First-principles data

Hydrogen at an interstitial site (H_i) in amorphous O60Sc40 (mean over sites, Fermi level at the valence band's top, against H2 molecules) was studied in HSE06 (remark: this method failed its lab check; a learned potential made the glass), where its formation energy of the +1 charge state equals -3.27 eV, its formation energy of the 0 charge state equals 1.74 eV and its formation energy of the -1 charge state equals 4.25 eV.
Within r²SCAN, a Ce dopant on an In site (Ce_In) in amorphous O₀.₅₇₁₄In₀.₁₄₂₉Ga₀.₁₄₂₉Zn₀.₁₄₂₉ (site-averaged, E_F at VBM, μ from fcc Ce and tetragonal In) (remark: the same calculation in HSE06 failed its lab check; a learned potential made the glass) is found to have a formation energy of the +1 charge state of -6.15 eV.
Boron at an interstitial site (B_i) in amorphous Al20La20O60 (mean over sites, Fermi level at the valence band's top, against α-rhombohedral B) was studied in r²SCAN (remark: the same calculation in HSE06 failed its lab check; a learned potential made the glass), where its formation energy of the +3 charge state equals -7.41 eV, its formation energy of the +2 charge state equals -4.01 eV and its formation energy of the +1 charge state equals -1.28 eV.